compound & symmetry & theory & optical dielectric constant & lowest optical phonon frequency [cm-1] & highest phonon frequency at Γ with the non-analytical term correction [cm-1] & maximum principal refractive index n$_{max}$ & maximum principal value of the zirconium Born effective charge tensor [e] \\
\hline
K$_{2}$Zr(PO$_{4}$)$_{2}$ & P-3 & r²SCAN & 2.55 & 91 & 1195 & 1.61 & 5.72 \\